Calculated properties

compound & space group & theory & remark & result \\
\hline
TaW$_2$ & I4/mmm, No. 139 & PET-MAD-S 1.6 (machine-learned potential) & - & cell volume (6 atoms) 99.25 Å³ \\
TaAlB & Cmcm & PBEsol & - & cell volume (12 atoms) 148.3 Å³ \\
GaTh$_2$ & I4/mcm, No. 140 & r2SCAN & - & cell volume (12 atoms) 333.0 Å³; volume per atom 27.75 Å³ \\
Mo$_4$NbV & P$\bar{3}$m1, No. 164 & HSE06 & - & cell volume (Z = 1) 91.92 Å³; volume per atom 15.32 Å³ \\
KSSeTl & I2$_1$2$_1$2$_1$, No. 24 & MACE-MPA-0 (machine-learned potential) & - & cell volume 547.8 Å³; number of atoms in the cell 16 \\
Zn2Hg4STe5 & P3m1 & r²SCAN+rVV10+SOC & - & cell volume (Z = 1) 367.6 Å³ \\
ordered NbS$_{0.5}$Se$_{1.5}$ & P3m1, No. 156 & GFN1-xTB (tight binding) & - & cell volume (6 atoms) 103.2 Å³ \\
Lu(OH)3 & Pm & r²SCAN+D4 & - & cell volume (7 atoms) 68.25 Å³ \\
Au$_6$BaSr$_3$ & Amm2, No. 38 & r2SCAN & - & cell volume 566.1 Å³; number of formula units Z 2 \\
MoSSe & Cm, No. 8 & r²SCAN+D3(BJ) & - & cell volume (Z = 8) 460.1 Å³ \\
C$_3$HfTi$_5$ & C2/m, No. 12 & r2SCAN & - & cell volume (Z = 4) 493.2 Å³ \\
CuNiPt & P3m1, No. 156 & EAM (force field) & - & cell volume 76.14 Å³; number of atoms in the cell 6 \\
tantalum(V) oxide & I4/mmm, No. 139 & r2SCAN & - & cell volume 263.0 Å³; number of atoms in the cell 14 \\
Ca$_3$Fe$_2$O$_{12}$Si$_3$ & Ia$\bar{3}$d, No. 230 & AM05 & - & cell volume (160 atoms) 1760 Å³; volume per atom 11.00 Å³ \\
nickel metavanadate & P$\bar{1}$, No. 2 & HSE06 & - & cell volume (27 atoms) 296.2 Å³ \\
CoMn$_7$ & Fm$\bar{3}$m, No. 225 & SevenNet-0 (machine-learned potential) & not the ground state & cell volume 347.5 Å³; number of formula units Z 4 \\
AlZn$_2$ & C2/m, No. 12 & HISS & - & cell volume 185.9 Å³; number of formula units Z 4 \\
AsCdF$_7$Hg$_2$ & P31c, No. 159 & r²SCAN+rVV10 & - & cell volume 379.1 Å³; number of formula units Z 2 \\
GeSi$_3$ & P$\bar{4}$m2, No. 115 & GFN1-xTB (tight binding) & - & cell volume 90.22 Å³; number of formula units Z 1 \\
Ru4CuGa5 & P4/mmm & SG4 & - & cell volume (Z = 1) 133.3 Å³; volume per atom 13.33 Å³ \\
AuI & P42/ncm & rev-vdW-DF2 & - & cell volume (Z = 4) 258.5 Å³ \\
Ti4InSn & P-6m2 & r2SCAN & - & cell volume (Z = 1) 109.8 Å³ \\
Cs$_2$GeMgSe$_4$ & I$\bar{4}$2m, No. 121 & HSE06+D3 & - & cell volume 478.2 Å³; number of formula units Z 2 \\
beta-LiAl & Fd-3m & PBE+D3 & - & cell volume (16 atoms) 242.1 Å³; volume per atom 15.13 Å³ \\
Pu$_2$RbS$_8$Sb & Cm, No. 8 & r²SCAN+rVV10 & - & cell volume (24 atoms) 605.5 Å³ \\
rutile titania & - & rVV10 & - & cell volume 64.44 Å³; number of formula units Z 2 \\
ordered HgSn$_{0.5}$Si$_{0.5}$P$_2$ & Fmm2, No. 42 & r2SCAN & - & cell volume (32 atoms) 742.7 Å³ \\
bismuthinite (bismuth trisulfide) & - & LAK & - & cell volume (Z = 4) 561.0 Å³; volume per atom 28.05 Å³ \\
GaLaOS$_2$ & Pbcm, No. 57 & HSE06 & - & cell volume (20 atoms) 368.8 Å³ \\
CsKCd2OSe2 & Cm & PBEsol & - & cell volume (14 atoms) 377.3 Å³ \\
palladium tetrafluoride & I4$_1$md, No. 109 & PBEsol & - & cell volume 255.5 Å³; number of formula units Z 4 \\
B$_2$In$_2$P$_3$Sb & Cmm2, No. 35 & PBEsol & - & cell volume (Z = 2) 306.9 Å³; volume per atom 19.18 Å³ \\